Simulation summary

* RbEuPO$_{4}$ in Pnma, no. 62: r2SCAN electrons per atom (filled shells, P 3p) 1.0, band centre from the valence band top (filled shells, P 3p) -8.84 eV, electrons per atom (filled shells, O 2p) 4.9, band centre from the valence band top (filled shells, O 2p) -6.50 eV
* SrZn$_{2}$P$_{2}$(10$\bar{1}$1) slab in P$\bar{3}$m1, no. 164, Zn termination above P, from the bulk band edges: r2SCAN surface electron affinity 2.6 eV